Computed values

r2SCAN gives LaHfAlZrON glass (10.8 at.% La, 9.7 at.% Hf, 8.9 at.% Al, 7.8 at.% Zr, 59 at.% O and 3.8 at.% N) (remark: a learned potential made the glass) a static dielectric constant of 19.127.
r2SCAN predicts that silicon aluminum phosphorus oxide glass (Al/(Si+Al+P) = 0.12, P/(Si+Al+P) = 0.11) (remark: a learned potential made the glass) has a static dielectric constant of 3.930.
r2SCAN gives gallium magnesium oxide glass (Mg/(Ga+Mg) = 0.29) (remark: a learned potential made the glass) a static dielectric constant of 11.033.
r2SCAN predicts that boron calcium aluminum oxide glass (Ca/(B+Ca+Al) = 0.38, Al/(B+Ca+Al) = 0.06) (remark: a learned potential made the glass) has a static dielectric constant of 8.877.
r2SCAN gives Ga–Ge–Se glass (26 at.% Ga, 42 at.% Ge and 32 at.% Se) (remark: a learned potential made the glass) a static dielectric constant of 17.5.
r2SCAN gives Ge–As–Se glass (27 at.% Ge, 19 at.% As and 54 at.% Se) (remark: a learned potential made the glass) a static dielectric constant of 11.356.
r2SCAN predicts that amorphous Si68Zn15Al12La5 oxide (remark: a learned potential made the glass) has a static dielectric constant of 5.894.
r2SCAN gives amorphous Hf40Ta23Te37 oxide (remark: a learned potential made the glass) a static dielectric constant of 18.837.
r2SCAN gives zinc silicon tin oxide glass (Si/(Zn+Si+Sn) = 0.26, Sn/(Zn+Si+Sn) = 0.19) (remark: a learned potential made the glass) a static dielectric constant of 10.501.
r2SCAN predicts that amorphous Sb28Ge24Se25Te23 (remark: a learned potential made the glass) has a static dielectric constant of 30.912.
r2SCAN predicts that amorphous Al63Si31Ca6 oxynitride with 49% N (remark: a learned potential made the glass) has a static dielectric constant of 9.121.
r2SCAN predicts that aluminum silicon yttrium oxide glass (Si/(Al+Si+Y) = 0.18, Y/(Al+Si+Y) = 0.07) (remark: a learned potential made the glass) has a static dielectric constant of 8.388.